Calculated properties

formula, space group, case, method, result
Sr₂CoSbO₆, "C2/m, monoclinic", -, r2SCAN+U, average electron effective mass 11.00 m0
ordered AgAlTe₀.₅Se₁.₅, "C2, monoclinic", tellurium-site vacancy, r2SCAN+rVV10 with HSE06 band edges, transition level (+2/0) above Ev 0.58 eV; transition level (+2/0) below Ec 1.61 eV; acceptor level (0/-1) above Ev 1.53 eV; acceptor level (0/-1) below Ec 0.67 eV; double acceptor level (-1/-2) above Ev 2.06 eV; double acceptor level (-1/-2) below Ec 0.14 eV
MgPd₂Ag, "P4/mmm, tetragonal", with the lattice vectors of MgPd₂Zn, DFT-LDA, calculated band-gap energy 0.00 eV
CuAg₂Zn, "P4mm, tetragonal", -, r2SCAN meta-GGA, calculated band-gap energy 0.00 eV
AgScSnTe3, P21/m, -, r2SCAN+rVV10, density-of-states mass of conduction electrons 1.0 m0; effective DOS Nc (T = 300 K) 2.6e+19 cm^-3; energy separation to the next conduction band 0.00 eV; valence-band hole effective mass 0.48 m0; hole DOS effective mass 1.3 m0; VB effective density of states at 300 K 3.9e+19 cm^-3
Hg₃BeSe₄, "I4̄2m, tetragonal", (001) slab, r2SCAN+rVV10, surface electron affinity (semilocal DFT) 5.07 eV; depth of the valence band maximum below the vacuum level in semilocal DFT 5.37 eV
ordered Hg₀.₅Cd₀.₅Se₀.₅S₀.₅, "R3m, rhombohedral", (011̄8) slab, r2SCAN meta-GGA, surface energy 0.29 J m-2
PtSiBi, R-3m, -, r2SCAN+rVV10, Pt 5d partial density of states at the Fermi level per eV per Pt atom 0.13; Si 3p partial density of states at the Fermi level per eV per Si atom 0.22; Bi 6s partial density of states at the Fermi level per eV per Bi atom 0.021; Bi 6p partial density of states at the Fermi level per eV per Bi atom 0.44
SrAgIn₂, "Cmcm, orthorhombic", -, r2SCAN meta-GGA, absorption cross section per unit volume of a small sphere in water from 400 to 700 nm 15 μm²/μm³; absorption cross section per unit volume of a small sphere in water from 700 to 1350 nm 5.1 μm²/μm³
Ag₁₅P₄S₁₆Cl₃, "I4̄3d, cubic", -, r2SCAN meta-GGA, E above hull 3 meV per atom; E_coh 3.16 eV per atom; mass per unit volume 4.73 g/cm3
Ag₂MnF₆, "P3̄, trigonal", -, r2SCAN+U, VB effective density of states at 300 K 8.8e+20 cm^-3; spacing between the uppermost valence band and the next one of like spin 0.01 eV; E_VBM − E_VBM(opposite spin) 0.04 eV
Mn2NbV3O12, P1, -, r2SCAN+U, enthalpy of formation -2.45 eV per atom